MnFe2Ni9 (P-3m1); GGA-PBEsol; unit cell volume (12 atoms) 128.1 Å³
CH6F6N3As (R-3m); rVV10; unit cell volume (hexagonal axes, Z = 6) 981.5 Å³
RbLiH2Br2Cl2 (#5); PET-MAD-S 1.6 (machine-learned potential); unit cell volume 408.2 Å³; number of formula units Z 2; volume per atom 25.51 Å³
ordered Ba0.5Ca0.5Cl4 (#2); r²SCAN+rVV10; unit cell volume (10 atoms) 285.3 Å³
MgCd3Se2Te2 (#65); DFT-LDA; unit cell volume 376.7 Å³; number of atoms in the cell 16
HfZrGe2Se8 (#21); SevenNet-0 (machine-learned potential) (remark: doubtful: it relaxed to a cell whose proportions differ from the given one's by over 8%); unit cell volume 655.2 Å³; number of formula units Z 2
WPdSi (Pnma); SCAN+rVV10 (remark: doubtful: it relaxed to a cell whose proportions differ from the given one's by over 8%); unit cell volume 170.7 Å³; number of formula units Z 4
MoGa6Al7Sb6As7O (#1); r²SCAN+rVV10; unit cell volume (Z = 1) 688.8 Å³; volume per atom 24.60 Å³
BaSrGa2Cl10 (#44); GGA-PBEsol; unit cell volume 713.7 Å³; number of atoms in the cell 28
Al3W2Mo (#10); HSE; unit cell volume 92.46 Å³; number of atoms in the cell 6
Y3Sc3GaN7 (#160); GGA-PBE; unit cell volume (hexagonal axes) 530.5 Å³; number of atoms in the cell 42
AlGaTeSe4 (I-4); HSE; unit cell volume 378.3 Å³; number of formula units Z 2
MgO (F-43m); RPBE; unit cell volume (8 atoms) 100.5 Å³; volume per atom 12.57 Å³
beta-BeI2; B3LYP (remark: it relaxed far from the starting structure); unit cell volume 4022 Å³; number of atoms in the cell 96
ordered TiGe0.5Si0.5 (#51); r²SCAN+rVV10; unit cell volume (8 atoms) 138.8 Å³
SiO2 (#9); PET-MAD-S 1.6 (machine-learned potential); unit cell volume 358.9 Å³; number of atoms in the cell 24
CsTlSe (#129); GGA-PBEsol; unit cell volume 221.8 Å³; number of formula units Z 2
ytterbium aluminium garnet (Yb3Al5O12); HSE06+D3; unit cell volume (Z = 8) 1653 Å³
InAlPSb (#11); r²SCAN; unit cell volume 184.3 Å³; number of atoms in the cell 8
SnGeO2 (#99); r²SCAN+rVV10; unit cell volume 61.33 Å³; number of formula units Z 1
Li4CuNBrCl (Imm2); PET-OMat-S (machine-learned potential); unit cell volume (Z = 2) 266.8 Å³
FePdSi4 (R-3m); PET-OMAD-S (machine-learned potential); unit cell volume (hexagonal axes) 252.3 Å³; number of atoms in the cell 18
MgLa3O (Pm-3m); MACE-MPA-0 (machine-learned potential); unit cell volume 132.5 Å³; number of formula units Z 1; volume per atom 26.50 Å³
Nb9O21(PO4) (#5); r²SCAN; unit cell volume 939.4 Å³; number of formula units Z 2
spinel Na2MoO4; HSEsol; unit cell volume 735.3 Å³; number of atoms in the cell 56
YGa4AlN6 (P3m1); PET-MAD-S 1.6 (machine-learned potential); unit cell volume 146.9 Å³; number of atoms in the cell 12
LiZnPO4 (#82); AM05; unit cell volume (14 atoms) 168.3 Å³
KEuW2O8 (#15); r²SCAN; unit cell volume (Z = 4) 650.4 Å³
ZrPt (#63); DFT-LDA; unit cell volume (8 atoms) 146.6 Å³
FrGaTe2 (P63/mmc); PET-MAD-S 1.6 (machine-learned potential); unit cell volume (8 atoms) 280.9 Å³
CSe (#62); r²SCAN+rVV10; unit cell volume (Z = 4) 213.2 Å³; volume per atom 26.64 Å³
Pa3Mo3Ga8 (#71); r²SCAN; unit cell volume (28 atoms) 512.4 Å³